Calculated properties

formula; symmetry; functional; result
Rb2CdF2Cl2; I4/mmm, No. 139; PET-MAD-S 1.6+D3(BJ) (machine-learned potential); "volume of the unit cell (14 atoms) 325.4 Å³; volume per atom 23.24 Å³"
MgNbAg; P4/nmm, No. 129; r²SCAN; "volume of the unit cell 113.8 Å³; number of formula units Z 2"
Ca2CuO3; Immm, No. 71; GGA-PBEsol; "volume of the unit cell 146.5 Å³; number of atoms in the cell 12"
Sc2Pt4AlSi3; P-4m2, No. 115; r²SCAN; "volume of the unit cell 163.6 Å³; number of formula units Z 1; volume per atom 16.36 Å³"
Pb2SbVO6; P4/mmm, No. 123; PET-OMat-S (machine-learned potential); "volume of the unit cell 133.3 Å³; number of formula units Z 1"
Ag3MnF8; C222, No. 21; r2SCAN+U; "volume of the unit cell 400.1 Å³; number of atoms in the cell 24"
Mo; Fd-3m; GGA-PBEsol; "volume of the unit cell 382.8 Å³; number of atoms in the cell 24"
Ba5Mg; P-62m, No. 189; MACE-MPA-0 (machine-learned potential); volume of the unit cell (6 atoms) 334.0 Å³
AlPd3; Pm-3m; EAM (force field); "volume of the unit cell (Z = 1) 60.63 Å³; volume per atom 15.16 Å³"
ScCoSn; Pnma; r²SCAN; "volume of the unit cell 222.4 Å³; number of formula units Z 4"
CsTi3Bi5; P6/mmm, No. 191; MS2; volume of the unit cell (Z = 1) 276.2 Å³
Ba2ErPO6; Fm-3m; GGA-PBEsol; volume of the unit cell (Z = 4) 505.4 Å³
ordered Cd0.5Zn0.5Ga3; P4/mmm, No. 123; HSE; "volume of the unit cell 148.5 Å³; number of atoms in the cell 8; volume per atom 18.57 Å³"
ordered Mg0.75Hg0.25O; R-3m, No. 166; DFT-LDA; "volume of the unit cell (hexagonal axes) 245.6 Å³; number of atoms in the cell 24"
UNb2B4; Immm, No. 71; GGA-PBEsol; volume of the unit cell (14 atoms) 160.2 Å³
MgCdSi2As4; I-4, No. 82; PET-OMAD-S (machine-learned potential); "volume of the unit cell 376.7 Å³; number of formula units Z 2"
HfFe5; P2/m, No. 10; r²SCAN; volume of the unit cell (Z = 1) 78.25 Å³
VRuO3; P-1, No. 2; r²SCAN; "volume of the unit cell 101.4 Å³; number of formula units Z 2"
Hg3SSe2; Cmc2_1, No. 36; Stillinger-Weber (force field); "volume of the unit cell 650.2 Å³; number of atoms in the cell 24; volume per atom 27.09 Å³"
C10H8Br2Cl2P2Pt; P-1; r2SCAN+D3(BJ); "volume of the unit cell (25 atoms) 343.7 Å³; volume per atom 13.75 Å³"
NiNbF8; P1, No. 1; r2SCAN+U+rVV10; "volume of the unit cell (80 atoms) 1025 Å³; volume per atom 12.81 Å³"
SrPt3Ga2; P6/mmm, No. 191; optB86b-vdW; "volume of the unit cell 110.7 Å³; number of formula units Z 1"
Ba2AlNbS6; R-3m; r²SCAN; "volume of the unit cell (hexagonal axes) 1385 Å³; number of formula units Z 6; volume per atom 23.08 Å³"
half-Heusler ZrIrSb; -; r2SCAN+rVV10; "volume of the unit cell 251.6 Å³; number of atoms in the cell 12"